{"compound": "CeVBr6", "space_group": "C2/m", "method": "r2SCAN+U+rVV10", "theoretical band gap E_g [eV]": 0.28}
{"compound": "Ho2O2S (holmium oxysulfide)", "space_group": "P-3m1", "method": "HSE06 hybrid DFT", "remark": "4f levels left out", "theoretical band gap E_g [eV]": 4.12}
{"compound": "Ir4Rh", "space_group": "I4/m", "method": "r2SCAN meta-GGA", "theoretical band gap E_g [eV]": 0.00}
{"compound": "Ge2AsTe4", "space_group": "C2/m", "method": "r2SCAN+rVV10", "theoretical band gap E_g [eV]": 0.00}